Calculated properties

* Na$_2$VO(P$_2$O$_7$) (space group No. 14), (010) surface plane, terminated by Na over O and O: r2SCAN+U outer atoms move out from slab middle (Na) -0.95 Å
* 2H-YCuO$_2$ (space group No. 194), $\mathrm{Mg_{Y}}$ defect: r2SCAN with HSE06 band edges (remark: further charges may be stable) unpaired electrons (charge 0) 1, unpaired electrons (charge -1) 0.00
* HgGa$_4$As$_4$S (space group No. 160), electrons: HSE06 + SOC highest power factor over relaxation time (300 K) 1.0 ×10¹⁰ W/(m K² s), highest power factor over relaxation time (600 K) 2.7 ×10¹⁰ W/(m K² s), highest power factor over relaxation time (900 K) 6.5 ×10¹⁰ W/(m K² s)
* BeSiN2 (space group Pca21): PET-MAD-S 1.6 (machine-learned potential) shear modulus (Hill average) 161.7 GPa, Young's modulus (Hill average) 371.2 GPa, highest zone-centre vibration of the computed cell 1034 cm⁻¹, energy relative to the Pna21 order 107.6 meV/atom, Poisson's ratio (Hill average) 0.148, longitudinal speed of sound in a polycrystal 11.11 km/s
* CaP$_4$O$_{11}$ (space group No. 64), $\mathrm{N_{O}}$ defect, at (0.1, 0.01, 0.27), Wyckoff 16g, synthesis conditions most conducive to this defect: r2SCAN with HSE06 band edges formation energy with Fermi level at valence band top (charge 0) 2.26 eV, formation energy with Fermi level at valence band top (charge -1) 4.82 eV
* Ag$_8$Te$_2$S (space group No. 12): r²SCAN states at Fermi level with spin-orbit coupling 0.28 per eV per atom
* Ag$_3$TaSe$_4$ (space group No. 215): r2SCAN+rVV10 density 5.85 g/cm³, energy above competing phases 11 meV/atom, cohesive energy 4.01 eV/atom
* KNaZnB$_2$O$_5$ (space group No. 2): r²SCAN net magnetic moment 0.00 μB per atom
* Be$_3$HgTe$_4$ (space group No. 215), (110) biaxial strain, ε$_∥$ = +3%, ε$_⊥$ = 0: PBEsol lowest optical phonon at the zone centre (negative if imaginary) 51.66 cm⁻¹
* Na$_2$Au$_3$TlAs$_2$ (space group No. 166): r²SCAN interband ε2 (0.5 eV) 8.6, interband ε2 (0.75 eV) 8.7, interband ε2 (1 eV) 12, interband ε2 (1.25 eV) 15, interband ε2 (1.5 eV) 16, interband ε2 (2 eV) 17
* Ti$_2$Ir$_3$Ru$_3$ (space group No. 164): MACE-MPA-0 (machine-learned potential) bulk modulus 265 GPa
* CoMn$_3$O$_8$ (space group No. 186): r2SCAN+U mean Bader basin volume (Co) 6.8 Å³, mean Bader basin volume (Mn) 6.7 Å³, mean Bader basin volume (O) 11.4 Å³
* CrNi$_2$Rh$_3$ (space group No. 65): r²SCAN states at the Fermi level 0.97 per eV per atom
* V$_2$RhPd$_8$ (space group No. 12): r²SCAN magnetisation 0.19 T, spin polarisation at Fermi level 42 %
* MgTiV(PO$_4$)$_3$ (space group No. 161), temperature: 300: HSE06 share of the heat-carrying phonons' scattering that is by four-phonon collisions at 300 K by the Boltzmann equation in HSE06 10.5 %, free path beyond which half of the heat is carried at 300 K by the Boltzmann equation in HSE06 36.6 nm
* Zn$_4$Cd$_2$Te$_5$Se (space group No. 8): HSE06 highest zone-centre vibration of the computed cell 188.7 cm⁻¹, energy of mixing from Cd6Te5Se and Zn6Te5Se in the Cm structure 10.94 meV/atom
* FeIrBr6 (space group C2), temperature: 300, mass of: Ir, mass: 117.0: Boltzmann equation in r2SCAN+U+rVV10, with Ir's mass set to 117 (remark: without scattering by spins) lattice thermal conductivity along b at 300 K by the Boltzmann equation in r2SCAN+U, with one element's mass changed 3.89 W/(m K), lattice thermal conductivity along c at 300 K by the Boltzmann equation in r2SCAN+U, with one element's mass changed 1.16 W/(m K)
* Cs$_2$CoO$_3$ (space group No. 64), T/K = 300: r2SCAN+U cubic forces at classical thermal displacements percent of harmonic 24, four phonon percent of heat carrying phonons scattering 16, tunnelling percent of conductivity 14
* Zr$_3$RhS (space group No. 63): r²SCAN elastic constant (C11) 224 GPa, elastic constant (C12) 112 GPa, elastic constant (C13) 89.4 GPa, elastic constant (C22) 183 GPa, elastic constant (C23) 98.4 GPa, elastic constant (C33) 238 GPa
* Ca5Ge3O11 (space group P-1), F on O's site, site 2i at 0.29 0.99 0.1, in the growth that favours it most: r2SCAN with HSE06 band edges formation energy with Fermi level in mid gap 0.38 eV
* Mg14HfZn (space group P-6m2): r²SCAN wavelength (dip in reflectance) 500 nm, reflectance (dip in reflectance) 77 %
* Nb$_{12}$ZnAl$_3$ (space group No. 47): r²SCAN states at the Fermi level per eV per atom of its element (Nb 4d) 1.42, states at the Fermi level per eV per atom of its element (Zn 3d) 0.045, states at the Fermi level per eV per atom of its element (Al 3p) 0.37
* Sr$_2$GaGeSe$_5$ (space group No. 36): r2SCAN+rVV10 resistivity times mean free path along worst axis 448 ×10⁻¹⁶ Ω m², spin polarisation of current -3 %
* Cs$_3$As$_2$Br$_6$Cl$_3$ (space group No. 164): r2SCAN+rVV10 shifted to the HSE06 gap refractive index at 589 nm (across c) 2.33, refractive index at 589 nm (along c) 2.32